Calculated properties

PET-MAD-S 1.6 (machine-learned potential) gives Rh3PtAl4 (P4/mmm) (remark: doubtful: it relaxed to a cell whose proportions differ from the given one's by over 8%) a cell volume V of 108.4 Å³ and a number of atoms in the cell of 8.